HSE06 run on AlIn3P4 (P-43m), magnesium replacing indium finished: transition level above valence band (0/-1) = 0.08 eV, transition level below conduction band (0/-1) = 1.92 eV
r2SCAN run on PPd6Y2 (Fm-3m) finished: states at the Fermi level per eV per atom of its element (Y 4d) = 0.47, states at the Fermi level per eV per atom of its element (Pd 4d) = 0.15, states at the Fermi level per eV per atom of its element (P 3p) = 0.28
HSE06 run on Ba6NiPt (P-31c), cobalt replacing platinum, sublattice concentration 1/4 (remark: doubtful: it includes the strain energy of another functional's geometry) finished: substitution energy = 4.0 eV
r2SCAN run on Al5IrSr (P4/mmm) finished: mean Bader charge (Sr) = 1.08 e, mean Bader charge (Ir) = -4.98 e, mean Bader charge (Al) = 0.78 e
TASK run on CdMgO6Zn4 (P3m1) finished: mean electron effective mass = 0.35 electron masses
HSE06 with spin–orbit coupling run on InMo3Se3 (P63/m) finished: undoped Seebeck coefficient (a, 300 K) = 12 μV/K, undoped Seebeck coefficient (a, 600 K) = -4 μV/K, undoped Seebeck coefficient (a, 900 K) = -46 μV/K, undoped Seebeck coefficient (c, 300 K) = 8 μV/K, undoped Seebeck coefficient (c, 600 K) = 2 μV/K, undoped Seebeck coefficient (c, 900 K) = -1 μV/K
r2SCAN with spin–orbit coupling run on In2MgS2Se2 (R-3m) finished: undoped Seebeck coefficient (a, 900 K) = -724 μV/K, undoped Seebeck coefficient (c, 900 K) = -881 μV/K
HSE06 with spin–orbit coupling run on SrPtGe3 (I4mm) finished: undoped Seebeck coefficient (300 K) = -2 μV/K, undoped Seebeck coefficient (600 K) = -6 μV/K, undoped Seebeck coefficient (900 K) = -9 μV/K
r2SCAN run on Ca1.8Ba0.2CuO3 (Immm), random solid solution finished: mixing energy = 27.5 meV/atom, interaction parameter = 0.918 eV per shared site, net spin moment = 0.00 μB/atom, density = 4.53 g/cm³, volume above Vegard's law = 0.6 %
AMSET (on r2SCAN's bands) run on GeP2S6 (R3) finished: mobility of electrons in the cell = 59.8 cm²/(V s), mobility of holes in the cell = 7.0 cm²/(V s)
r2SCAN run on AgAl4Au3Y2 (P-4m2) finished: superconducting gap = 0.035 meV, London penetration depth = 43 nm, coherence length = 3000 nm, Sommerfeld coefficient with phonon enhancement = 14 mJ/(K² mol of formula units), states of both spins at Fermi level = 0.42 per eV per atom, plasma energy = 5.4 eV
HSE06 run on Na2O4RbSb (I-42m), +3% equibiaxial strain in (001), other strain components zero finished: calculated smallest direct gap = 4.341 eV
r2SCAN+rVV10 run on Ag2Hg2I3 (C2/m) finished: electrons per atom (filled shells, Ag 4d) = 9.9, band centre from the Fermi level (filled shells, Ag 4d) = -3.82 eV, electrons per atom (filled shells, Hg 5d) = 10, band centre from the Fermi level (filled shells, Hg 5d) = -6.51 eV, electrons per atom (filled shells, I 5p) = 5.5, band centre from the Fermi level (filled shells, I 5p) = -2.66 eV
r2SCAN run on Ca4GaMg3 (P4/mmm) finished: shear modulus = 17.0 GPa, Young's modulus = 42.8 GPa, Poisson ratio = 0.26, density = 2.15 g/cm³, hydrostatic bulk modulus = 29.5 GPa, universal anisotropy index = 3.8
r2SCAN+rVV10 shifted to the HSE06 gap run on As2BaCa2 (P-3m1) finished: refractive index at long wavelengths = 2.55, electronic permittivity = 6.50, refractive index at 589 nm = 2.98, birefringence at long wavelengths = 0.040, birefringence at 589 nm = 0.064, onset of direct absorption at 1 per μm = 2.22 eV
r2SCAN+rVV10 run on BiPtSi (R-3m) finished: states at Fermi level with spin-orbit coupling = 0.32 per eV per atom
r2SCAN run on NiPS (P2_13) finished: field gradient Vzz (S) = 7.58 ×10²¹ V/m², field gradient's asymmetry (S) = 0.00, quadrupole coupling size (S) = 12.7 MHz, highest NQR line (S) = 6.36 MHz
r2SCAN run on NaCuZrSe2S (Cmcm) finished: formation energy = -1.3 eV per atom
r2SCAN run on Cd3O2Te4Zn3 (Cm) finished: volume = 26 Å³ per atom
r2SCAN with spin-orbit coupling, self-consistent run on Al2Fe5Os (Immm) finished: self-consistent anisotropy constant K in r2SCAN = 1.20 MJ/m³, self-consistent anisotropy energy per magnetic atom in r2SCAN = 0.149 meV
r2SCAN run on HfMg6O8 (Fm-3m) finished: mean Bader charge (Mg) = 1.75 e, mean Bader charge (Hf) = 2.57 e, mean Bader charge (O) = -1.63 e
HSE06 run on W4CuAgGa2 (Pm), +1.5% biaxial strain in the (001) plane finished: calculated band gap = 0.0 eV
HSE06 run on GeSi3Sn6 (R3m) (remark: doubtful: it includes the strain energy of another functional's geometry) finished: formation energy = 0.2 eV per atom
HSE06 with spin–orbit coupling run on PRuSe (P2_1/c), valence-band holes finished: Seebeck coefficient at 900 K (doping 1e+18 per cm³) = 345 μV/K, Seebeck coefficient at 900 K (doping 1e+19 per cm³) = 424 μV/K, Seebeck coefficient at 900 K (doping 1e+20 per cm³) = 244 μV/K, Seebeck coefficient at 900 K (doping 1e+21 per cm³) = 113 μV/K